| Compound | Space group | Functional | Result |
|---|---|---|---|
| MnFe2Ge3 | Cmmm | DFT (r2SCAN) | electrons per atom (filled shells, Mn 3d) 5.9; band centre from the Fermi level (filled shells, Mn 3d) -2.58 eV; electrons per atom (filled shells, Fe 3d) 6.9; band centre from the Fermi level (filled shells, Fe 3d) -2.80 eV; electrons per atom (filled shells, Ge 4s) 1.5; band centre from the Fermi level (filled shells, Ge 4s) -9.36 eV |
| Pd3IrLa2As4 | No. 115 | DFT (r2SCAN) | electrons per atom (filled shells, Pd 4d) 9.1; band centre from the Fermi level (filled shells, Pd 4d) -3.85 eV; electrons per atom (filled shells, As 4s) 1.6; band centre from the Fermi level (filled shells, As 4s) -11.72 eV; electrons per atom (filled shells, As 4p) 3.5; band centre from the Fermi level (filled shells, As 4p) -4.17 eV |
| Sr3Pt2Ge2 | Immm | DFT (r2SCAN) | electrons per atom (filled shells, Pt 5d) 9.3; band centre from the Fermi level (filled shells, Pt 5d) -3.15 eV; electrons per atom (filled shells, Ge 4s) 1.6; band centre from the Fermi level (filled shells, Ge 4s) -8.61 eV; electrons per atom (filled shells, Ge 4p) 3.3; band centre from the Fermi level (filled shells, Ge 4p) -2.94 eV |
| spinel ZnIn2O4 | Fd-3m | DFT (r2SCAN) | electrons per atom (filled shells, O 2p) 5.0; band centre from the valence band top (filled shells, O 2p) -1.97 eV |
| C12H12F4O8Zn | No. 2 | r2SCAN+rVV10 | electrons per atom (filled shells, O 2p) 4.7; band centre from the valence band top (filled shells, O 2p) -3.67 eV; electrons per atom (filled shells, F 2p) 5.2; band centre from the valence band top (filled shells, F 2p) -5.90 eV |
| AuPt3B | No. 12 | DFT (r2SCAN) | electrons per atom (filled shells, Pt 5d) 8.9; band centre from the Fermi level (filled shells, Pt 5d) -3.56 eV; electrons per atom (filled shells, Au 5d) 9.7; band centre from the Fermi level (filled shells, Au 5d) -3.95 eV; electrons per atom (filled shells, B 2p) 2.4; band centre from the Fermi level (filled shells, B 2p) -5.59 eV |
| RuCoScP2 | No. 119 | DFT (r2SCAN) | electrons per atom (filled shells, Sc 3d) 1.9; band centre from the Fermi level (filled shells, Sc 3d) -2.78 eV; electrons per atom (filled shells, Co 3d) 8.0; band centre from the Fermi level (filled shells, Co 3d) -2.30 eV; electrons per atom (filled shells, Ru 4d) 7.5; band centre from the Fermi level (filled shells, Ru 4d) -3.66 eV |
| SnZnAu6 | No. 12 | DFT (r2SCAN) | electrons per atom (filled shells, Sn 5p) 2.8; band centre from the Fermi level (filled shells, Sn 5p) -4.18 eV |